Calculated properties

Q: What does r2SCAN+U+rVV10 give for SrMnCl5 (C2/c, monoclinic)?
A: The principal component of the electric field gradient at the strontium site is 7.57 ×10²¹ V/m², the ηQ(Sr) is 0.50, the Sr NQCC (absolute value) is 55.8 MHz, the position of the highest-frequency peak in the strontium NQR spectrum is 9.12 MHz, the principal component of the electric field gradient at the manganese site is 1.00 ×10²¹ V/m² and the ηQ(Mn) is 0.70.

Q: What does r2SCAN+U give for Ba2NdCu2NbO8 (P4/mmm, tetragonal)?
A: The principal component of the electric field gradient at the barium site is 3.44 ×10²¹ V/m², the ηQ(Ba) is 0.00, the Ba NQCC (absolute value) is 19.7 MHz, the position of the highest-frequency peak in the barium NQR spectrum is 9.83 MHz, the principal component of the electric field gradient at the copper site is -12.8 ×10²¹ V/m² and the ηQ(Cu) is 0.00.

Q: What does r2SCAN+rVV10 give for Ba2BiMgSe5 (Cmc2_1, orthorhombic)?
A: The principal component of the electric field gradient at the bismuth site is -13.3 ×10²¹ V/m², the ηQ(Bi) is 0.25, the Bi NQCC (absolute value) is 135 MHz, the position of the highest-frequency peak in the bismuth NQR spectrum is 22.4 MHz, the principal component of the electric field gradient at the magnesium site is 1.84 ×10²¹ V/m² and the ηQ(Mg) is 0.01.

Q: What does DFT-r2SCAN give for TaNb2V (P4/mmm, tetragonal)?
A: The principal component of the electric field gradient at the tantalum site is -1.47 ×10²¹ V/m², the ηQ(Ta) is 0.00, the Ta NQCC (absolute value) is 112 MHz, the position of the highest-frequency peak in the tantalum NQR spectrum is 24.1 MHz, the principal component of the electric field gradient at the niobium site is 0.69 ×10²¹ V/m² and the ηQ(Nb) is 0.00.